Calculated properties

HSE06 gives Na2PtF6 (P321) a calculated VBM–CBM gap of 5.03 eV. r2SCAN+U gives 2H-AgCoO2 (P63/mmc) (at 300 K) a 100 × F_cubic/F_harmonic at classical thermal displacements of 14, a percentage contribution of four-phonon processes to the scattering of heat-carrying phonons of 9 and a percentage contribution of tunneling to thermal conductivity of 0.00. PBEsol gives MnCoFe6Pd2Ni2 (Pm) (SL with (m, n) = (2, 2)) (remark: doubtful) a ΔE_f of 0.04 eV/atom. HSE06+BSE predicts that RbAgSiCl6 (P312) (external pressure of 1 GPa) has a binding energy E_bind of the lowest momentum-direct exciton of 1.315 eV, a reflectance R at λ = 589 nm of 8.630 % and an index of refraction n for 589 nm light of 1.832. HSE06 gives a neutral vacancy on the Ti sublattice (VTi) (site 1 of 2) in Ti3Pt3GeSi2 (Imm2) (36-site supercell, all Δμ = 0 relative to the elemental phases) (remark: doubtful: it includes the strain energy of another functional's geometry) a formation energy E_f of 5.09 eV. SevenNet-0 (machine-learned potential) gives Zr2NbVC2N2 (Pmm2) (SL with (m, n) = (1, 1)) a volume per atom of 11.4 Å^3/atom. r²SCAN gives the indium selenide In5Se (P4/mmm) a hyperbolic bandwidth of 0.00 eV and an avg. Im ε_inter for λ from 800 to 2500 nm of 76. PBEsol gives the sodium tantalum nitride NaTaN2 (I-42d) (remark: doubtful) an orientationally averaged effective hole mass (harmonic average) of 1.323 m0. r²SCAN gives ordered In0.4Ga0.6 (Fdd2) a resistivity × MFP, worst axis of 14.7 ×10⁻¹⁶ Ω m². HSE06 gives Ca(BF4)3 (P63/m) a maximum absolute site-projected moment within F spheres of 0.16 μB. r2SCAN shifted to the HSE06 gap gives the lithium magnesium aluminum hydride LiMgAl3H12 (P21/c) a static refractive index n(0) of 1.65, an ε_inf of 2.72, an index of refraction n for 589 nm light of 1.68, an optical birefringence (λ → ∞) of 0.004, a birefringence value (Δn) at λ = 589 nm of 0.005 and a ν_d of 29. r²SCAN predicts that the magnesium germanide Mg9Ge5 (R-3) has a density of states effective mass for electrons of 0.49 m0, an effective density of states in the conduction band at 300 K of 8.6e+18 per cm³, an energy separation to the next conduction band of 0.11 eV, a hole effective mass of 0.23 m0, a hole density-of-states effective mass of 0.44 m0 and an effective valence band density of states (300 K) of 7.3e+18 per cm³. r²SCAN predicts that the yttrium cobalt phosphide YCo5P3 (Cmcm) has a volume per atom of 12.6 Å^3/atom. optB86b-vdW predicts that Na2TeBr4I2 (C2/m) has a calculated E_g (direct) of 1.812 eV. r²SCAN predicts that the gold indium gallium oxide Au2InGaO6 (C2/c) has an electron effective mass of 1.10 m0. r²SCAN predicts that the zinc iridium tantalum oxide ZnIrTaO6 (P42nm) has an energy above the ground-state hull of 70 meV atom⁻¹, a cohesive energy per atom of 5.57 eV/atom, a mass density of 8.87 g/cm^3 and a DFT+SOC formation energy of -1.850 eV/atom. r2SCAN+rVV10 shifted to the HSE06 gap predicts that C6H9ClCuN2O4 (P-1) has a static refractive index n(0) of 1.74, an ε_inf of 3.03, an index of refraction n for 589 nm light of 1.78, an optical birefringence (λ → ∞) of 0.335, a birefringence value (Δn) at λ = 589 nm of 0.369 and a ν_d of 28. r²SCAN predicts that the Mo-Pd compound MoPd4 (I4/m) ((001) biaxial strain, ε = +3%) has a density of states within about 0.2 eV of the Fermi energy of 0.764 states/eV per atom, a strain energy per atom of 16.09 meV atom⁻¹ and an average in-plane stress (tensile positive) of 5.415 GPa. r²SCAN gives chalcopyrite ZnSnP2 a Fröhlich polaron binding energy E_p (hole) of 8 meV and an electron polaron binding energy (Fröhlich model) of 4 meV. r2SCAN+U gives CuCrSbO6 (P42nm) a shortest Cr–O distance of 1.89 Å, a shortest Cu–O distance of 1.96 Å and a shortest Sb–O distance of 1.97 Å. r²SCAN predicts that the hafnium manganese oxide Hf2MnO3 (P-62c) has a calculated VBM–CBM gap of 0.00 eV. r²SCAN gives the strontium indium germanide Sr2InGe (Amm2) an ω_p of 2.21 eV, a Fermi-surface rms average of v_F of 4.70 ×10⁵ m/s, an interconnect figure of merit ρλ of 47.6 ×10⁻¹⁶ Ω m², a lowest plasma frequency ω_p of 0.79 eV, a maximum plasma energy ħω_p of 3.52 eV and a ρ × λ (best axis) of 19.0 ×10⁻¹⁶ Ω m². r2SCAN + spin-orbit coupling gives Mg2SiSe4 (Pnma) a magnitude of the valence-band spin splitting of 0.00 meV, a spin-splitting coefficient α_VB of 0.00 eV Å, a conduction-band spin splitting of 0.00 meV and a spin-splitting strength α in the conduction band of 0.00 eV Å. HSE06 predicts that a neutral vacancy on the Sb sublattice (VSb) (4-fold site) in calcium nickel antimonide CaNiSb2 (P4/nmm) (32-site supercell) has a density of states within about 0.4 eV of the Fermi energy of 0.391 states/eV per atom.